Computed values

Compound; Space group; Functional; Result
CoCu2SiO5; C2/m; r²SCAN+U; "Cu RMS displacement per axis at 298 K 0.087 Å; Co RMS displacement per axis at 298 K 0.087 Å; Si RMS displacement per axis at 298 K 0.070 Å; O RMS displacement per axis at 298 K 0.085 Å"
Tl2Eu; P6_3/mmc; r²SCAN; "Eu RMS displacement per axis at 298 K 0.136 Å; Tl RMS displacement per axis at 298 K 0.137 Å"
AgBS2; I-42d; r²SCAN; "Ag RMS displacement per axis at 298 K 0.137 Å; B RMS displacement per axis at 298 K 0.090 Å; S RMS displacement per axis at 298 K 0.093 Å"
baddeleyite-type scandium oxyfluoride; -; r²SCAN; "Sc RMS displacement per axis at 298 K 0.062 Å; O RMS displacement per axis at 298 K 0.070 Å; F RMS displacement per axis at 298 K 0.097 Å"
Sr7H12Br2; P-6; r²SCAN; "Sr RMS displacement per axis at 298 K 0.096 Å; H RMS displacement per axis at 298 K 0.164 Å; Br RMS displacement per axis at 298 K 0.107 Å"
RhU2C2; I4/mmm; r²SCAN; "U RMS displacement per axis at 298 K 0.065 Å; Rh RMS displacement per axis at 298 K 0.089 Å; C RMS displacement per axis at 298 K 0.085 Å"
monoclinic bismuth titanate; -; r²SCAN; "Bi RMS displacement per axis at 298 K 0.094 Å; Ti RMS displacement per axis at 298 K 0.074 Å; O RMS displacement per axis at 298 K 0.096 Å"
pyrochlore dysprosium titanate; -; r²SCAN; "Dy RMS displacement per axis at 298 K 0.112 Å; Ti RMS displacement per axis at 298 K 0.102 Å; O RMS displacement per axis at 298 K 0.076 Å"